| formula | space group | case | method | remark | result |
|---|---|---|---|---|---|
| tetragonal In4GaBr5 | I4/m | - | r2SCAN+rVV10 | - | electric field gradient Vzz at In 3.15 ×10²¹ V/m²; EFG asymmetry (In) 0.88; magnitude of CQ(In) 58.7 MHz; highest pure quadrupole resonance frequency of indium 9.15 MHz; electric field gradient Vzz at Ga 1.66 ×10²¹ V/m²; EFG asymmetry (Ga) 0.00 |
| monoclinic Ca2LuSbO6 | C2/m | - | DFT (r2SCAN) | - | b-axis electron effective mass 0.41 m_e; conduction-band effective mass along the bc-plane normal 0.44 m_e; effective electron mass in the c direction 0.48 m_e |
| cubic PtSbTe | P213 | - | DFT (r2SCAN) | - | DOS within ~0.4 eV of EF 0.448 states/eV per atom |
| HgF2(111) (Fm-3m) covered by Co2MnSi(111) (Fm-3m) | - | - | r2SCAN+rVV10 | this method failed a lab check: work of separation | work of separation 2.37 J m-2 |
| RbNp2SbS8 | Cm | - | r2SCAN+rVV10 | - | on-site magnetic moment m_Np 2.93 μ_B |
| chalcopyrite AgGaS2 | I-42d | Ag vacancy | hybrid DFT (HSE06) | - | charge-state transition level (1−/0) referenced to the VBM 0.11 eV; charge-state transition level (1−/0) under the CBM 2.14 eV |
| orthorhombic BaNiO2 | Cmcm | iridium substitutional on nickel, 1 in every 8 substituted | DFT (r2SCAN) | - | net spin magnetisation per cell 1 μ_B; highest spin moment of any atom 0.355 μ_B |
| Y12Co6Pd | Im-3 | - | DFT (r2SCAN) | - | magnetic transition temperature from mean-field theory (MFT) 273 K; Curie–Weiss temperature 273 K |